ordered SnS0.5Se1.5 [P-3m1], P-3m1 order with 12% unlike pairs | PBE+D3(BJ) | relative energy E_rel (reference: P3m1 ordering): 0.196 meV atom⁻¹